Computed values

PBE0 gives Br5 Cs2 Mn1 (P4/mmm) an Eg^PBE0 of 2.21 eV.

PBE0 predicts that Cd2 Ce1 F4 O2 (P-3m1) has an Eg^PBE0 of 4.69 eV.